Computed values

crystal & space group & method & 11 component of the elastic stiffness tensor in Voigt notation [GPa] & 12 component of the elastic stiffness tensor in Voigt notation [GPa] & 13 component of the elastic stiffness tensor in Voigt notation [GPa] & 33 component of the elastic stiffness tensor in Voigt notation [GPa] & 44 component of the elastic stiffness tensor in Voigt notation [GPa] & 66 component of the elastic stiffness tensor in Voigt notation [GPa] \\
\hline
TlCdClF2 & P4mm & r²SCAN+rVV10 & 94.9 & 41.4 & 33.5 & 57.2 & 6.4 & 26.4 \\